DFT results

1. Y2Mg2Cu15 in R-3m: r²SCAN DOS at E<sub>F</sub> 0.52 per eV per atom
2. tetragonal Al4 Ni1 Rh5 in P4/mmm, No. 123: r²SCAN cell length a 2.973 angstrom, c 14.78 angstrom, crystallographic density D<sub>x</sub> 8.658 g/cc, mean NN distance 2.551 angstrom, minimum distance between any two atoms 2.531 angstrom
3. orthorhombic Bi2 Ca2 Mg1 in Cmc2<sub>1</sub>, No. 36: r²SCAN+rVV10 conduction-band effective mass 0.30 m_e
4. hexagonal Pd1 Rh5 V3 in P6<sub>3</sub>/mcm, No. 193: r²SCAN Fermi-level DOS projected onto V 3d orbitals (per eV per V atom) 1.04, Fermi-level DOS projected onto Rh 4d orbitals (per eV per Rh atom) 0.60, Fermi-level DOS projected onto Pd 4d orbitals (per eV per Pd atom) 0.41